Simulation summary

## ThBi [#194]
optB86b-vdW results
volume of the unit cell: 138.0 Å³
number of atoms in the cell: 4
volume per atom: 34.50 Å³

## Ni$_{3}$AlS$_{4}$ [#121]
r2SCAN results
volume of the unit cell: 264.5 Å³
number of atoms in the cell: 16
volume per atom: 16.53 Å³

## Sr$_{2}$Ge$_{4}$Sb$_{3}$As [#8]
HSE06 results
volume of the unit cell (20 atoms): 545.8 Å³

## Ti$_{2}$BiSe [#14]
r2SCAN results
volume of the unit cell: 329.8 Å³
number of formula units Z: 4

## HfZr$_{6}$In [#123]
r2SCAN results
volume of the unit cell (Z = 1): 182.8 Å³
volume per atom: 22.85 Å³

## Rb2MnSe2 [Ibam]
PBEsol results
volume of the unit cell (Z = 4): 633.1 Å³
volume per atom: 31.66 Å³

## Sn$_{3}$SiGe$_{4}$ [#156]
PBEsol results
volume of the unit cell: 213.3 Å³
number of formula units Z: 1

## Ni$_{6}$RuZn [#141]
r2SCAN results
volume of the unit cell: 355.5 Å³
number of atoms in the cell: 32
volume per atom: 11.11 Å³

## LiPd$_{2}$Au$_{9}$ [#164]
PET-OMat-S (machine-learned potential) results
volume of the unit cell (Z = 1): 205.1 Å³

## Ba$_{2}$TiSnO$_{6}$ [#123]
PBE results
volume of the unit cell (10 atoms): 139.5 Å³

## L12 Pt$_{3}$In [#221]
PBEsol results
volume of the unit cell: 63.63 Å³
number of formula units Z: 1

## 2-manganese tetraphosphide
LAK results
volume of the unit cell (10 atoms): 149.5 Å³

## MoCo$_{4}$ [#12]
EAM (force field) results
volume of the unit cell (Z = 2): 120.9 Å³
volume per atom: 12.09 Å³

## Ni2GaAs [Pmn21]
PBE results
volume of the unit cell (8 atoms): 110.7 Å³

## LiNi$_{2}$O$_{4}$ [#227]
r2SCAN results
volume of the unit cell: 514.1 Å³
number of atoms in the cell: 56

## Be$_{4}$SeO$_{7}$ [#216]
LDA results
volume of the unit cell (48 atoms): 400.7 Å³

## CdZnSi$_{2}$Sb$_{3}$P [#1]
PBEsol results
volume of the unit cell (8 atoms): 207.6 Å³
volume per atom: 25.95 Å³

## Ni3Cu3Sn2 [Pm]
MACE-MPA-0 (machine-learned potential) results
volume of the unit cell (Z = 1): 108.6 Å³

## LaCoO$_{3}$ (lanthanum cobaltite) [#2]
r2SCAN+U results
volume of the unit cell: 114.9 Å³
number of formula units Z: 2
volume per atom: 11.49 Å³

## SrAlSbTe$_{4}$ [#40]
r2SCAN results
volume of the unit cell: 1024 Å³
number of formula units Z: 4

## Cu$_{2}$MnGeS$_{4}$ [#121]
PBEsol results
volume of the unit cell: 296.5 Å³
number of formula units Z: 2
volume per atom: 18.53 Å³

## NiCuSb [#129]
r2SCAN results
volume of the unit cell (6 atoms): 92.22 Å³

## ZrSe$_{3}$ (zirconium triselenide) [#11]
r2SCAN+D3 results
volume of the unit cell: 191.8 Å³
number of formula units Z: 2

## TaW$_{2}$ [#194]
HISS results
volume of the unit cell: 206.1 Å³
number of formula units Z: 4
volume per atom: 17.17 Å³

## Ag2CdGeSeTe3 [Cm]
r2SCAN results
volume of the unit cell: 491.2 Å³
number of atoms in the cell: 16

## Ba3SnGe3Se [Fmm2]
r2SCAN results
volume of the unit cell: 2092 Å³
number of formula units Z: 8
volume per atom: 32.68 Å³

## Pt (platinum)
PBE results
volume of the unit cell (4 atoms): 62.20 Å³
volume per atom: 15.55 Å³

## ScInN$_{2}$ [#12]
PET-MAD-S 1.6+D3(BJ) (machine-learned potential) results
volume of the unit cell: 377.9 Å³
number of formula units Z: 8

## Cd$_{4}$Hg$_{2}$S$_{3}$Te$_{2}$Se [#8]
PET-OMAD-S (machine-learned potential) results
volume of the unit cell (24 atoms): 682.2 Å³

## WMoGeSi [#25]
LDA results
volume of the unit cell: 59.36 Å³
number of formula units Z: 1

## InSbTe$_{2}$ [#160]
r2SCAN+rVV10 results
volume of the unit cell (hexagonal axes, Z = 3): 392.6 Å³
volume per atom: 32.72 Å³

## Sr6Si2SO [C2/m]
MS1 results
volume of the unit cell: 602.7 Å³
number of formula units Z: 2